{"formula": "tetragonal AlZr2Mg", "sg": "I4/mmm, no. 139", "xc": "optB88-vdW", "conventional cell volume [Å³]": 165.5, "number of formula units Z": 2}